DFT results

Rb₂PbF₆ (P3̄m1, no. 164)
functional: r2SCAN
unit cell volume (Z = 1): 157.2 Å³
volume per atom: 17.47 Å³

SrYNi₂O₅ (P4/mmm, no. 123)
functional: PBE+U
unit cell volume: 111.5 Å³
number of atoms in the cell: 9
volume per atom: 12.39 Å³

InGa5NPSb4 (Pmm2)
functional: LDA
unit cell volume: 285.1 Å³
number of atoms in the cell: 12

ZnS (P3m1, no. 156)
functional: HSE06
unit cell volume (16 atoms): 319.5 Å³
volume per atom: 19.97 Å³

MgIn₂Se₄ (R3̄m, no. 166)
functional: MACE-MPA-0+D3(BJ) (machine-learned potential)
unit cell volume (hexagonal axes): 572.5 Å³
number of formula units Z: 3

NdZnSbO (P4/nmm, no. 129)
functional: HSE06
unit cell volume (Z = 2): 167.0 Å³

rock-salt TiN
functional: PBE
unit cell volume: 76.88 Å³
number of atoms in the cell: 8

SbBO₄ (I4₁/amd, no. 141)
functional: r2SCAN
unit cell volume (24 atoms): 215.5 Å³
volume per atom: 8.980 Å³

InGaPAs (P3m1, no. 156)
functional: GFN1-xTB (tight binding)
unit cell volume (4 atoms): 97.57 Å³
volume per atom: 24.39 Å³

Cu3Au-type Ni₃Sn
functional: PBEsol
unit cell volume (Z = 1): 49.74 Å³
volume per atom: 12.43 Å³

LiAlSiS₄ (I4̄, no. 82)
functional: HSE06
unit cell volume (14 atoms): 299.2 Å³

AlVO₄ (C2/m, no. 12)
functional: r2SCAN
unit cell volume: 254.6 Å³
number of formula units Z: 4

Cs₃Ba₂NpO₆ (C2/m, no. 12)
functional: r2SCAN
unit cell volume (Z = 2): 523.0 Å³

TiB (Cmcm, no. 63)
functional: SevenNet-l3i5 (machine-learned potential)
unit cell volume: 85.23 Å³
number of formula units Z: 4

NaAlO₂ (I4̄2d, no. 122)
functional: mBEEF
unit cell volume: 193.2 Å³
number of atoms in the cell: 16

Co₃Ni₂Cu (P3̄m1, no. 164)
functional: r2SCAN+rVV10
unit cell volume (6 atoms): 63.96 Å³

NbSiC₂ (R3m, no. 160)
functional: PBEsol
unit cell volume (hexagonal axes): 145.7 Å³
number of formula units Z: 3

Ba₃ZnSb₂O₉ (P3̄m1, no. 164)
functional: r2SCAN
unit cell volume (Z = 1): 205.5 Å³

C54 TiGe₂ (Fddd, no. 70)
functional: r2SCAN
unit cell volume (24 atoms): 379.6 Å³

Cu₂Au₄AlSn (R3̄m, no. 166)
functional: r2SCAN
unit cell volume (hexagonal axes, Z = 3): 394.6 Å³

HfRhIn₅ (P4/mmm, no. 123)
functional: HSE06
unit cell volume (Z = 1): 150.5 Å³

MgGa₂H₂F₆ (C2/m, no. 12)
functional: r2SCAN+rVV10
unit cell volume (22 atoms): 243.1 Å³

NbIrCo4 (F-43m)
functional: SOGGA
unit cell volume: 283.4 Å³
number of atoms in the cell: 24

Mn2Ti3S8 (C2/m)
functional: r2SCAN
unit cell volume (Z = 2): 495.3 Å³
volume per atom: 19.05 Å³